When rhombohedral W₃ZrK₂O₁₂ (space group R3̄m, No. 166) is calculated with r2SCAN shifted to the HSE06 gap, the onset of direct absorption at 1 per μm is 4.20 eV, the theoretical onset above band gap is 0.17 eV, the onset of direct absorption at 10 per μm is 4.65 eV, the direct absorption at 589 nm is 0.00 per μm and the efficiency of an ideal solar cell 0.5 μm thick by direct absorption is 0.0 %.

We ran r2SCAN+rVV10 shifted to the HSE06 gap on orthorhombic CuCaRb₂Cl₅ (space group Cmc2₁, No. 36) and found that its onset of direct absorption at 1 per μm is 4.18 eV, its theoretical onset above band gap is 0.10 eV, its onset of direct absorption at 10 per μm is 5.86 eV, its direct absorption at 589 nm is 0.00 per μm and its efficiency of an ideal solar cell 0.5 μm thick by direct absorption is 0.0 %.

We ran r2SCAN shifted to the HSE06 gap on rhombohedral Rb₂ZrI₆O₁₈ (space group R3̄, No. 148) and found that its onset of direct absorption at 1 per μm is 4.98 eV, its theoretical onset above band gap is 0.26 eV, its onset of direct absorption at 10 per μm is 5.00 eV, its direct absorption at 589 nm is 0.00 per μm and its efficiency of an ideal solar cell 0.5 μm thick by direct absorption is 0.0 %.

When Na2LiBiCl6 (space group R3) is calculated with r2SCAN shifted to the HSE06 gap + SOC, the onset of direct absorption at 1 per μm is 3.91 eV, the theoretical onset above band gap is 0.12 eV, the onset of direct absorption at 10 per μm is 3.91 eV, the direct absorption at 589 nm is 0.00 per μm and the efficiency of an ideal solar cell 0.5 μm thick by direct absorption is 0.1 %.